the study of adsorption in the RPA (on RPBE's orbitals and structures) gives a (111) slab of HfIr₃ in Pm3̄m an energy of on-top CO relative to the most favourable alternative site in the random-phase approximation of -0.03 eV.